DFT results

With r2SCAN+rVV10, we obtain for PdO2 (space group R-3m) (remark: elastically unstable) an elastic stiffness C11 of 275 GPa, an elastic stiffness C12 of 73.9 GPa, an elastic stiffness C13 of 12.2 GPa, an elastic stiffness C33 of 33.3 GPa, an elastic stiffness C44 of -7.8 GPa and an elastic stiffness C14 of 1.9 GPa.

Calculations on Na3H5Se4O16 (space group P-1) with DFT (r2SCAN) yield an elastic stiffness C45 of 1.2 GPa, an elastic stiffness C46 of 1.9 GPa and an elastic stiffness C56 of 2.4 GPa.

Calculations on Sr2PdAgIn4 (space group Amm2) with DFT (r2SCAN) yield an elastic stiffness C11 of 79.7 GPa, an elastic stiffness C12 of 47.8 GPa, an elastic stiffness C13 of 21.7 GPa, an elastic stiffness C22 of 94.3 GPa, an elastic stiffness C23 of 40.6 GPa and an elastic stiffness C33 of 59.9 GPa.

Calculations on Pb2HgO2Cl2 (space group C2/m) with r2SCAN+rVV10 yield an elastic stiffness C46 of -3.2 GPa.

Calculations on C14H20CoN10O8 (space group P-1) with r2SCAN+rVV10 yield an elastic stiffness C11 of 43.4 GPa, an elastic stiffness C12 of 19.0 GPa, an elastic stiffness C13 of 17.3 GPa, an elastic stiffness C22 of 36.5 GPa, an elastic stiffness C23 of 31.9 GPa and an elastic stiffness C33 of 52.4 GPa.

Calculations on Ag3NiPd3O8 (space group C2/m) with r2SCAN+U (remark: elastically unstable) yield an elastic stiffness C44 of -10.8 GPa, an elastic stiffness C55 of 5.4 GPa, an elastic stiffness C66 of 55.8 GPa, an elastic stiffness C15 of -7.6 GPa, an elastic stiffness C25 of -11.5 GPa and an elastic stiffness C35 of -16.8 GPa.

With DFT (r2SCAN), we obtain for Y2CoRhAl (space group Imm2) an elastic stiffness C44 of 14.0 GPa, an elastic stiffness C55 of 49.4 GPa and an elastic stiffness C66 of 30.5 GPa.

Calculations on Y4Cu2AuZn (space group R-3m) with DFT (r2SCAN) yield an elastic stiffness C11 of 127 GPa, an elastic stiffness C12 of 53.6 GPa, an elastic stiffness C13 of 51.6 GPa, an elastic stiffness C33 of 124 GPa, an elastic stiffness C44 of 34.5 GPa and an elastic stiffness C14 of -3.2 GPa.

With r2SCAN+U, we obtain for Sr2MnAlO6 (space group Fm-3m) an elastic stiffness C11 of 312 GPa, an elastic stiffness C12 of 114 GPa and an elastic stiffness C44 of 120 GPa.

With r2SCAN+rVV10, we obtain for C11H16N2O6Zn (space group P1) an elastic stiffness C11 of 39.7 GPa, an elastic stiffness C12 of 19.5 GPa, an elastic stiffness C13 of 25.6 GPa, an elastic stiffness C22 of 32.5 GPa, an elastic stiffness C23 of 20.4 GPa and an elastic stiffness C33 of 118 GPa.

With DFT (r2SCAN), we obtain for Ta2Co2Al (space group P4/mbm) an elastic stiffness C11 of 294 GPa, an elastic stiffness C12 of 152 GPa, an elastic stiffness C13 of 144 GPa, an elastic stiffness C33 of 328 GPa, an elastic stiffness C44 of 121 GPa and an elastic stiffness C66 of 106 GPa.

Calculations on Pr2Co2I (space group P6_3/mmc) with r2SCAN+rVV10 yield an elastic stiffness C11 of 99.0 GPa, an elastic stiffness C12 of 50.2 GPa, an elastic stiffness C13 of 30.1 GPa, an elastic stiffness C33 of 107 GPa and an elastic stiffness C44 of 27.4 GPa.